First-principles data

According to r²SCAN, Tl5PbSi3 [P-3m1] has a density of 8.76 g/cm³, an energy above competing phases of 44 meV/atom, a cohesive energy of 2.99 eV/atom and a states at Fermi level of 0.34 per eV per atom.